Simulation summary

(0001)-oriented AlBiTeO6 surface [P312] / HSE06, with the vacuum from r²SCAN+rVV10 / surface ionisation energy by HSE06 5.69 eV / surface electron affinity by HSE06 1.79 eV
uranyl metaborate (UB2O6) [C2/c], (001)-oriented surface / HSE06, with the vacuum from r²SCAN+rVV10 / surface ionisation energy by HSE06 9.24 eV / surface electron affinity by HSE06 at the most stable face 4.32 eV
(001)-oriented Pb2TlO2Br surface [P4/nmm] / HSE06, with the vacuum from r²SCAN+rVV10 / surface ionisation energy by HSE06 3.62 eV / surface electron affinity by HSE06 at the most stable face 2.15 eV
(10-10)-oriented wurtzite aluminum arsenide surface [P63mc] / HSE06, with the vacuum from r²SCAN+rVV10 / surface ionisation energy by HSE06 5.75 eV / surface electron affinity by HSE06 at the most stable face 3.36 eV; vs observed: AlAs (F-43m): surface ionisation energy 6 eV; AlAs (zincblende, F-43m): surface electron affinity 3.5 eV (298 K)